With rev-vdW-DF2, we obtain for K2CdSiSe4 [I-4, No. 82] a min. optical phonon freq. at Γ (imag. as negative) of 38.31 cm-1.

Calculations on ScAlN2 [C2/m] with DFT-HSE06 yield a min. optical phonon freq. at Γ (imag. as negative) of 208.8 cm-1.